Calculations on Pd6BiAs2 (P-62m) with DFT (r2SCAN) yield a total magnetic moment per atom of 0.00 Bohr magnetons per atom.

With r²SCAN+rVV10, we obtain for the 121Sb Mössbauer spectrum of Ca4Sb2N (I4/mmm) an antimony isomer shift referenced to InSb of 1.21 mm/s, a quadrupole coupling eQV_zz at the Sb site of 0.59 mm/s, a zz component of the Sb electric-field-gradient tensor in its principal axis system of -1.36 ×10²¹ V/m² and an EFG asymmetry parameter η at the Sb site of 0.00.

With r²SCAN+rVV10 shifted to the HSE06 gap, we obtain for Ag$_{2}$TeSe$_{2}$S (Cc, #9) a static refractive index n(0) of 3.50, a high-frequency dielectric constant of 12.3, a real part of the complex refractive index at 589 nm of 4.41, a long-wavelength birefringence of 0.261, a refractive-index anisotropy at 589 nm of 0.993 and a photon energy hν at the 1 per micron onset of direct absorption of 1.63 eV.

With r²SCAN with HSE06 band edges, we obtain for Te on Ag's site in Ag2TeS3 (Cc) (site 4a at 0.0 0.28 0.46, in the growth that favours it most) (remark: further charges may be stable) a ΔE$_{f}$(q = +3) with the Fermi energy at the VBM of -0.29 eV, a ΔE$_{f}$(q = +2) with the Fermi energy at the VBM of 0.04 eV, a ΔE$_{f}$(q = +1) with the Fermi energy at the VBM of 0.25 eV, a ΔE$_{f}$(q = 0) with the Fermi energy at the VBM of 1.34 eV and a ΔE$_{f}$(q = -1) with the Fermi energy at the VBM of 2.38 eV.

With r²SCAN+U+rVV10, we obtain for MnGe$_{3}$Br$_{8}$ (R$\bar{3}$m, #166) a basal-plane hole effective mass of 2.4 m₀ and a hole effective mass along c of 3.1 m₀.

With r²SCAN+rVV10, we obtain for a film of tetragonal GeO$_{2}$(110) on Te$_{2}$O$_{5}$(001) a work of separation W$_{sep}$ of 0.991 J m⁻², a shortest distance across the interface of 1.82 Å and an interfacial dipole energy of 0.784 eV.

Calculations on TaW3Mo4 (Pmmm) (on the lattice of TaV3Mo4) with DFT (r2SCAN) (remark: doubtful) yield a density of electronic states g(E) within roughly 0.2 eV on either side of the Fermi level of 0.468 states/eV per atom.

Calculations on the Ge$_{\mathrm{Ga}}$–N$_{\mathrm{O}}$ pair in β-gallium sesquioxide with hybrid DFT (HSE06) yield a binding energy E$_{b}$ for (Ge$_{\mathrm{Ga}}$-N$_{\mathrm{O}}$)$^{••}$ formed from Ge$_{\mathrm{Ga}}^{•}$ + N$_{\mathrm{O}}^{•}$ (> 0 is attractive) of -0.42 eV, a binding energy E$_{b}$ for (Ge$_{\mathrm{Ga}}$-N$_{\mathrm{O}}$)$^{•}$ formed from Ge$_{\mathrm{Ga}}^{•}$ + N$_{\mathrm{O}}^{×}$ (> 0 is attractive) of 0.12 eV and a binding energy E$_{b}$ for (Ge$_{\mathrm{Ga}}$-N$_{\mathrm{O}}$)$^{×}$ formed from Ge$_{\mathrm{Ga}}^{•}$ + N$_{\mathrm{O}}$′ (> 0 is attractive) of 0.84 eV.

Calculations on Be$_{2}$Ge$_{2}$As$_{3}$P(30$\bar{1}$) surface (C2, #5) with r²SCAN+rVV10 yield a surface formation energy of 1.15 J m⁻².

Calculations on gadolinium scandium oxide (Imma, #74) with hybrid DFT (HSE06) yield a calculated E$_{g}$ of 5.34 eV.

With DFT (r2SCAN), we obtain for Y$_{4}$Pd$_{2}$Ga$_{5}$ (P2/m, #10) an imaginary part of the interband dielectric function at 3 eV of 11 and an imaginary part of the interband dielectric function at 5 eV of 6.9.

Calculations on monoclinic Gd$_{2}$MoO$_{6}$ with PBEsol+U yield a high-frequency dielectric constant of 5.12, a phonon contribution to the static permittivity of 14.8, a real part of the refractive index of 2.26, a double refraction of 0.092, a sub-gap reflectivity R of 0.150 and an α$_{e}$ of 16.1 Å³ per formula unit.